DFT results

RbFeSe2 (P42/mmc) by r2SCAN+rVV10 → density 4.65 g/cm^3, cohesive energy (E_coh) 3.64 eV/atom
Pt4Zn3Al (I4/mmm) by r2SCAN → density 14.69 g/cm^3, decomposition energy ΔE_d (compound minus competing phases) 11 meV per atom, cohesive energy (E_coh) 4.59 eV/atom, DOS(E_F) 0.18 per eV per atom
Tl2MnSe4 (I-4c2) by r2SCAN → density 5.36 g/cm^3, decomposition energy ΔE_d (compound minus competing phases) 123 meV per atom, cohesive energy (E_coh) 2.88 eV/atom
Mn2InAsTe (I4mm) by r2SCAN+rVV10 → density 5.63 g/cm^3, decomposition energy ΔE_d (compound minus competing phases) 70 meV per atom, cohesive energy (E_coh) 3.36 eV/atom
Ca2Pt2Cd (Immm) by r2SCAN → density 8.71 g/cm^3, decomposition energy ΔE_d (compound minus competing phases) -25 meV per atom, cohesive energy (E_coh) 4.21 eV/atom, DOS(E_F) 0.40 per eV per atom
Li4(BH4)Cl3 (P31c) by PBEsol → density 1.50 g/cm^3
ScRuRhSb (F-43m), non-spin-polarized by r2SCAN → density 9.46 g/cm^3, cohesive energy (E_coh) 5.25 eV/atom, DOS(E_F) 1.329 per eV per atom
LuYTaVO8 (I-4) by r2SCAN → density 7.26 g/cm^3, cohesive energy (E_coh) 7.03 eV/atom